Computed values

Task: estimate the r²SCAN result for Ge2 Ir2 Sm1 (P4/nmm, no. 129).
Answer: average Bader volume of Sm 17.6 Å3, average Bader volume of Ir 21.9 Å3 and average Bader volume of Ge 14.3 Å3